BaCd(SeO3)2 (space group Pnma); r²SCAN; electron density of states mass 3.8 m_e; effective density of conduction states at 300 K 1.8e+20 per cm³; distance to the next conduction band 0.00 eV; hole mass 2.7 m_e; hole density of states mass 6.7 m_e; effective density of valence states at 300 K 4.4e+20 per cm³
chalcopyrite-type ZGP, (110) in-plane biaxial strain of -1.5%, no out-of-plane cell relaxation; vdW-DF2; calculated band gap 0.62 eV; vs lab value: unstrained ZnGeP2 (I-42d): band gap = 2.2 eV
calcium metaniobate (CaNb2O6) (space group C2/m); r²SCAN; electrons per atom (filled shells, Nb 4d) 2.5; band centre from the valence band top (filled shells, Nb 4d) -3.09 eV; electrons per atom (filled shells, O 2p) 4.9; band centre from the valence band top (filled shells, O 2p) -1.77 eV
BaSr4Au2O8 (space group I4/mmm), K on Ba's site, in the growth that favours it most; r2SCAN with HSE06 band edges (remark: further charges may be stable); formation energy with Fermi level at valence band top (charge 0) 1.05 eV; formation energy with Fermi level at valence band top (charge -1) 1.63 eV
Ca4RhIn (space group C2/c); r²SCAN; unscreened plasma energy of free electrons 2.34 eV; least unscreened plasma energy over polarisations 2.09 eV; lowest plasmon 8.55 eV; plasmonic quality −ε1/ε2 at 633 nm 0.66; sunlight absorbed by an opaque piece 40 %; daylight through a 10 nm film 41 %
Fr2TiTe3O12 (space group R-3m); r²SCAN; energy above hull 0.0 meV/atom; density 6.66 g/cm³; formation energy with spin-orbit coupling -1.682 eV/atom
Hf2VFe5B2 (space group P4/mbm); r²SCAN; energy of formation -0.28 eV/atom
InRhIrO6 (space group P-31c); r²SCAN; shear modulus 65.8 GPa; Young's modulus 176 GPa; Poisson ratio 0.34; density 8.09 g/cm³; hydrostatic bulk modulus 171 GPa; universal anisotropy index 0.54
Sr6GaRu2O12 (space group C2/m), 600 K; r²SCAN (remark: metallic, and in good metals electrons carry most of the heat; the lattice part leaves out scattering by electrons, so may be too high); lattice thermal conductivity within one 100 nm grain (a) 1.7 W/(m K); lattice thermal conductivity within one 100 nm grain (b) 1.8 W/(m K); lattice thermal conductivity within one 100 nm grain (c) 1.6 W/(m K)
hafnium diphosphide (HfP2) (space group Pnma), (210) face, outermost layer Hf, subsurface 2 P; r²SCAN; tensile surface stress averaged over directions 1.5 N/m
RbLiBe2Cl6 (space group R-3); r2SCAN+rVV10; field gradient Vzz (Rb) -1.05 ×10²¹ V/m²; field gradient's asymmetry (Rb) 0.00; quadrupole coupling size (Rb) 3.37 MHz; highest NQR line (Rb) 1.69 MHz; field gradient Vzz (Li) 0.011 ×10²¹ V/m²; field gradient's asymmetry (Li) 0.00
FeVF6 (space group R-3); HSE; calculated least direct gap 2.68 eV
RhAsSe (space group P213), biaxial ε_∥ = -1.5%, (111) plane; HSE; calculated band gap 1.47 eV
TeO3 (space group Pnma), at 300 K; r²SCAN; frequency below which heat is carried in 100 nm grains (50%) 125 cm-1; frequency below which heat is carried in 100 nm grains (90%) 220 cm-1
ZnO(10-10) with a Ca5Au2 overlayer; r²SCAN; interface energy -2.81 J/m²
Sr2As6O11 (space group P1); r²SCAN (remark: signs depend on the cell's orientation); second-harmonic coefficient (d16) 0.28 pm/V; second-harmonic coefficient (d13) -0.22 pm/V; second-harmonic coefficient (d31) 0.12 pm/V; second-harmonic coefficient (d12) -0.11 pm/V
Hf6FeSe2 (space group P-62m); DFT-LDA; density of states within about 0.4 eV of the Fermi level 0.706 states/eV per atom
zircon-type LuVO4 (space group I41/amd), Ir substituting for V, 1 in 6; TM (remark: doubtful: it includes the strain energy of another functional's geometry); substitution energy 8.75 eV
Hf15SiO32 (space group P1); r²SCAN; distance to the next valence band 0.15 eV
β-silver(I) iodide (space group P63mc); r2SCAN+rVV10; spontaneous polarisation 21.8 μC/cm²; switching barrier upper bound 33.6 meV/atom; polar well depth upper bound -9.2 meV/atom; ideal switching field upper bound 15.3 MV/cm; non-polar reference's energy above the crystal 33.6 meV/atom
RuPdAs (space group F-43m); GGA-PBEsol; lowest optical phonon at the zone centre (negative if imaginary) 212.6 cm⁻¹
K3LaGe2O7 (space group P63/mmc); r²SCAN; volume 18.7 Å³/atom
Tl3AmS3 (space group P21/m); r2SCAN+rVV10; electrons per atom (filled shells, Tl 6s) 1.8; band centre from the Fermi level (filled shells, Tl 6s) -4.94 eV; electrons per atom (filled shells, Tl 6p) 1.0; electrons per atom (filled shells, Am 6d) 2.0; electrons per atom (filled shells, Am 5f) 6.4; band centre from the Fermi level (filled shells, Am 5f) -0.86 eV
Ba2CuOsO6 (space group I4/mmm); r²SCAN; states at Fermi level with spin-orbit coupling 0.51 per eV per atom
GaSiSb (space group P-3m1), at the lattice parameters of GaGeSb; SevenNet-l3i5 (machine-learned potential) (remark: without LO-TO splitting); top optical phonon 364 cm-1
Sr5Nb5O17 (space group Pnnm); r²SCAN; mean Bader charge (Sr) 1.65 e; mean Bader charge (Nb) 2.77 e; mean Bader charge (O) -1.30 e
Cs2NH5 (space group Cm); GGA-PBEsol; static permittivity 6.8
rhenium(V) chloride (ReCl5) (space group P21/c); r2SCAN+rVV10; calculated band gap 0.00 eV
CdZn(CO3)2 (space group R-3); r²SCAN; bulk modulus 120 GPa
Zr2V3Ge4 (space group Pnma); r²SCAN; electrons per atom (filled shells, Ge 4p) 3.0; band centre from the Fermi level (filled shells, Ge 4p) -3.68 eV
beta-silver(I) molybdate, conduction electrons; r2SCAN with spin–orbit coupling; highest power factor over relaxation time (with a coefficient of at least 100 microvolt per K, 300 K) 3.6 ×10¹⁰ W/(m K² s)
GeSb2Se4 (space group R-3m), (0001) face, outermost layer Se, subsurface Sb, from the bulk band edges; r2SCAN+rVV10; surface ionization energy 4.99 eV